DFT results

* orthorhombic Sb2O3 (Pccn, orthorhombic): r2SCAN shifted to the HSE06 gap refractive index n_a at 589 nm 2.13, RI at 589 nm (along b) 2.31, refractive index along the c axis at 589 nm 2.31; vs lab value: refractive index 2.35 (valentinite, at 589 nm, anisotropic crystal)
* C20H24N4O8 (P-1): r2SCAN+rVV10 shifted to the HSE06 gap RI at 589 nm (vibration direction 27° from a) 1.56, n (λ = 589 nm, E ⊥ ac) 1.79, n (λ = 589 nm, E at 31° to c) 1.98
* C12H12NaO12Tb (C2221, orthorhombic): r2SCAN+rVV10 shifted to the HSE06 gap refractive index n_a at 589 nm 1.73, RI at 589 nm (along b) 1.82, refractive index along the c axis at 589 nm 1.58
* Cs4AmO5 (I4): r2SCAN shifted to the HSE06 gap n(E ⊥ c) at 589 nm 2.02, refractive index along the c axis at 589 nm 1.83
* alluaudite-type KCu4As3O12: r2SCAN shifted to the HSE06 gap n (λ = 589 nm, E at 7° to c) 1.78, 589 nm index of refraction with vibration direction approximately normal to (100) 1.96, RI at 589 nm (along b) 2.02
* PuMgF5 (C2/c, monoclinic): r2SCAN shifted to the HSE06 gap RI at 589 nm (along b) 1.46, n (λ = 589 nm, E at 8° to c) 1.47, 589 nm index of refraction with vibration direction approximately normal to (100) 1.48
* C25H34O3 (P1): r2SCAN+rVV10 shifted to the HSE06 gap n (λ = 589 nm, E at 33° to c) 1.63, RI at 589 nm (vibration direction 18° from a) 1.67, index of refraction at 21° to the b-axis for a wavelength of 589 nm 1.73
* Ca2PbF8 (C2/m): r2SCAN shifted to the HSE06 gap RI at 589 nm (along b) 1.51, refractive index n for 589 nm light polarised almost normal to the a–b plane 1.53, RI at 589 nm (vibration direction 4° from a) 1.56